r²SCAN+rVV10 predicts that C$_{16}$H$_{28}$N$_{2}$O$_{10}$PtS$_{4}$ (P$\bar{1}$) has a minimum H–O interatomic distance of 0.97 angstrom, a minimum N–H interatomic distance of 1.04 angstrom, a minimum H–C interatomic distance of 1.09 angstrom, a minimum C–O interatomic distance of 1.22 angstrom, a minimum C–S interatomic distance of 1.71 angstrom and a minimum Pt–S interatomic distance of 2.29 angstrom. r²SCAN with HSE06's opening predicts that a-SiO$_{2}$/largely crystalline HfO$_{2}$ with a dipole layer of mixed oxide, 75% Ge plus 25% Sc (remark: a learned potential made the glass) has a computed slab band gap of 4.826 eV. r2SCAN gives Ge$_{3}$O$_{8}$Sn (Immm) a temperature derivative of the conduction band minimum energy at 300 K without thermal expansion of -0.13 meV/K, a fixed-lattice zero-point renormalisation of the conduction band edge of -130 meV and a CBM renormalization at 300 K without thermal expansion of -146 meV. r2SCAN predicts that CuGeRhRu (F$\bar{4}$3m) has a V/N of 13.0 Å3/atom. r2SCAN predicts that O$_{12}$PbW$_{4}$ (Im$\bar{3}$m) has a V/N of 13.4 Å3/atom. r²SCAN+U+rVV10 gives Cl$_{4}$CsInMn (P2$_{1}$/m) a ΔE to next VB (same spin) of 0.03 eV. r2SCAN predicts that Ga$_{2}$In$_{6}$O$_{8}$Pd (Fm$\bar{3}$m) has a first moment of the normalized palladium partial phonon density of states of 210 cm-1, a first moment of the normalized indium partial phonon density of states of 146 cm-1, a first moment of the normalized gallium partial phonon density of states of 234 cm-1 and a first moment of the normalized oxygen partial phonon density of states of 409 cm-1. HSE06 predicts that interstitial C in amorphous MgAl2O4 (remark: this method missed its lab check; a learned potential made the glass; often inside a band) has a site-to-site standard deviation of the vertical transition level (0 → -1) relative to the valence band maximum of 0.38 eV and a site-to-site standard deviation of the vertical transition level (-1 → -2) relative to the valence band maximum of 0.21 eV. HSE06 + spin-orbit coupling predicts that Cu$_{2}$Se$_{3}$SnTeZn (Cm) has a m$_{h}$* in the heaviest direction of 1.5 m0, a m$_{dh}$* of 0.42 m0 and a hole effective density of states (Nv) at 300 K of 6.8e+18 cm^-3. OFR2 gives cobalt orthovanadate (Co$_{3}$V$_{2}$O$_{8}$) (P$\bar{1}$) a computed band gap of 0.63 eV. r2SCAN predicts that NbRuZn$_{4}$ (F$\bar{4}$3m) has a bare intraband plasma frequency ħω_p of 2.83 eV, a lowest plasmon frequency of 17.19 eV, a solar absorptivity of the opaque material of 44 %, a VLT (10 nm film) of 14 % and an interband ε$_{2}$ averaged over 800–2500 nm of 26. r2SCAN gives BrCLa$_{2}$N$_{3}$ (Cmmm) an energy separation between the two highest valence bands of 0.34 eV. r2SCAN predicts that FeO$_{6}$PtSr (P312) has an effective mass of conduction electrons within the a–b plane of 2.8 m0 and a m$_{e}$*[001] of 12 m0. r2SCAN predicts that Tl2MgSnO6 (R3) has a V$_{zz}$(Mg) of 0.21 ×10²¹ V/m², an EFG asymmetry parameter η at the Mg site of 0.00, an abs(C$_{Q}$) for Mg of 1.01 MHz, a Mg NQR frequency ν$_{NQR}$ (highest line) of 0.304 MHz, a V$_{zz}$(Sn) of 1.09 ×10²¹ V/m² and an EFG asymmetry parameter η at the Sn site of 0.00. r²SCAN with HSE06 band edges predicts that F on O's site in beta-Al2TiO5 (Cmcm) (site 8f at 0 0.04 0.62) has an unpaired-spin count for q = +1 of 0.00 and an unpaired-spin count for q = 0 of 1. r²SCAN + spin-orbit coupling predicts that Ag$_{2}$F$_{6}$Mn (P4$_{2}$/mnm) has an orbital moment per Ag atom (M ∥ c) of 0.006 μ_B, an Ag orbital moment for magnetization along the a axis of 0.008 μ_B and a Mn orbital moment for magnetization along the a axis of -0.022 μ_B. r²SCAN with HSE06 band edges predicts that largely disordered CdMo on amorphous Al2O3 with 2 O/nm² between them (remark: a learned potential made the glass; doubtful) has a barrier height Φ$_{Bp}$ of 4.265 eV. RPBE predicts that CoS2 (Pa-3) has a compression modulus of 108 GPa. Measurements on it find a bulk modulus of 118.3 GPa (cattierite, single crystal, linear P-V fit to 3.6 GPa, static compression). PBEsol gives Al7N2P4As (R3m) (on the lattice of Ga7N2P4As) a lowest zone-centre optic mode frequency (negative when imaginary) of 48.92 cm-1. r²SCAN+rVV10 predicts that BaCl$_{6}$Pu (R$\bar{3}$) has a formation energy relative to the convex hull of 56 meV/atom, a cohesive energy of 4.15 eV atom⁻¹, a crystal density of 3.89 g/cm³ and a formation energy with SOC of -2.443 eV atom⁻¹. DSH gives MgB2C2 (Pnnm) (at 10 GPa) a computed E$_{g}$ (direct) of 2.781 eV. r2SCAN predicts that a self-localized hole in Dy$_{2}$S$_{4}$Zn (Pnma) (remark: no self-trapped carrier was found) has a polaron binding energy of 0.00 eV. r2SCAN gives silver(II) disulfate (AgS$_{2}$O$_{7}$) (P$\bar{1}$) a computed band gap of 0.61 eV. r2SCAN gives a dilute Cu solute in CaPdIn2 (Cmcm) (remark: it replaces Pd) a ΔH$_{soln}$ (at solute saturation) of 0.15 eV and a solute-induced volume change of -2.4 Å³ per solute atom. r2SCAN predicts that a Si-on-Fe substitution (SiFe) in alpha′-CoFe (1 in 16) has a DOS near E$_{F}$ (about ±0.4 eV) of 0.405 states/eV per atom, a spin polarisation near the Fermi level of -35.73 %, a M$_{tot}$ per cell of 73.47 μ_B and a maximum atom-resolved spin moment of 3.110 μ_B. r²SCAN+rVV10 gives Cl$_{8}$In$_{2}$PaPb (P2/m) a formation energy from the elements of -1.59 eV atom⁻¹. r2SCAN predicts that Ti5AlBi (I4/mmm) has a crystal density of 6.18 g/cm³, a decomposition energy (negative if stable) of 34 meV/atom, a cohesive energy of 4.43 eV atom⁻¹ and an electronic DOS g(E$_{F}$) of 0.74 per eV per atom. r2SCAN predicts that Ga$_{2}$O$_{5}$Si (P2$_{1}$/c) has a crystal density of 4.91 g/cm³, a decomposition energy (negative if stable) of 70 meV/atom and a cohesive energy of 5.44 eV atom⁻¹. r²SCAN + spin-orbit coupling gives electrons in the conduction band of MgPTe$_{3}$ (C2/m) (remark: The undoped crystal's own electrons and holes change the coefficient by 10 μV/K or more up to 10¹⁸ per cm³ at 900 K, and the second set's often at heavier doping and lower temperature too. Those values hang on the gap, and on giving electrons and holes the same relaxation time. r2SCAN usually makes a gap too narrow. HSE06 gives these bands a gap of 1.44 eV) a S at carrier concentration 1e+18 cm⁻³ and T = 300 K of -473 uV/K, a S at carrier concentration 1e+19 cm⁻³ and T = 300 K of -280 uV/K, a S at carrier concentration 1e+20 cm⁻³ and T = 300 K of -123 uV/K and a S at carrier concentration 1e+21 cm⁻³ and T = 300 K of -42 uV/K. r²SCAN+rVV10 gives Ag$_{2}$GeSeTe$_{3}$Zn (Cm) a computed band gap of 0.00 eV. HSE06 + spin-orbit coupling gives holes in La2ZnO4 (Pnma) a S at carrier concentration 1e+18 cm⁻³ and T = 900 K of 822 uV/K, a S at carrier concentration 1e+19 cm⁻³ and T = 900 K of 624 uV/K, a S at carrier concentration 1e+20 cm⁻³ and T = 900 K of 426 uV/K and a S at carrier concentration 1e+21 cm⁻³ and T = 900 K of 230 uV/K. r²SCAN+rVV10 gives Cs2ThTe3 (C2/m) a number of electrons in occupied 5p states per Cs atom of 6.0, a VBM-referenced center of mass of the occupied Cs 5p partial DOS of -8.08 eV, a number of electrons in occupied 6d states per Th atom of 2.3, a number of electrons in occupied 5f states per Th atom of 0.6, a VBM-referenced center of mass of the occupied Th 5f partial DOS of -0.52 eV and a number of electrons in occupied 5s states per Te atom of 1.7.